formula & space group & case & functional & remark & result \\
\hline
Fm-3m CaSe(100) on Fm-3m PbSe(100) & - & - & r²SCAN+rVV10 & - & work of separation 0.933 J/m²; shortest distance across 2.95 Å; interface dipole -0.480 eV \\
Cu$_{2}$GaAlO$_{4}$ & No. 164 & free holes & r²SCAN + SOC & - & highest power factor over relaxation time (300 K) 57 ×10¹⁰ W/(m K² s); highest power factor over relaxation time (600 K) 86 ×10¹⁰ W/(m K² s); highest power factor over relaxation time (900 K) 100 ×10¹⁰ W/(m K² s) \\
Ag4Bi & C2/m & on the lattice of Ag4Sn & DFT (PBEsol) & - & bulk modulus 134 GPa \\
ZnNiCrO(PO$_{4}$)$_{2}$ & No. 62 & - & r²SCAN+U & - & electrons per atom (filled shells, P 3p) 1.0; band centre from the valence band top (filled shells, P 3p) -6.13 eV; electrons per atom (filled shells, O 2p) 5.0; band centre from the valence band top (filled shells, O 2p) -3.89 eV \\
Sr$_{6}$HoSc(BO$_{3}$)$_{6}$ & No. 148 & - & hybrid DFT (HSE06) & 4f levels left out & theoretical least direct gap 6.62 eV \\
Ge(110)/MoRh$_{3}$ interface & - & - & r²SCAN with HSE06 band edges & this method failed its lab check & electron barrier 0.70 eV; hole barrier -0.04 eV \\
HfSnSe$_{4}$ & No. 12 & - & r²SCAN+rVV10 & - & absorption of a small sphere in water (400 to 700 nm) 9.1 μm²/μm³; absorption of a small sphere in water (700 to 1350 nm) 2.2 μm²/μm³ \\
AlGaN$_{2}$(10$\bar{1}$0)/MgGa$_{2}$ interface & - & - & r²SCAN with HSE06 band edges & this method failed its lab check & electron barrier 2.42 eV; hole barrier 1.76 eV \\
Ni5Ge & - & (100) film, about 11 Å thick, with Pd for the outermost Ni & HISS & - & theoretical band gap 0.00 eV \\
ScIn2AlN4 & Cmmm & - & MACE-MPA-0 (machine-learned potential) & - & bulk modulus 190 GPa \\
Cd$_{3}$MnS$_{4}$ & No. 215 & - & hybrid DFT (HSE06) & - & theoretical least direct gap 2.32 eV; theoretical band gap with spin-orbit coupling 2.31 eV; density 4.37 g/cm³; energy above competing phases 9 meV/atom \\
Cu2P3O9 & C2/m & - & r²SCAN+U & - & nearest neighbours (P–O) 1.48 Å; nearest neighbours (Cu–O) 1.93 Å \\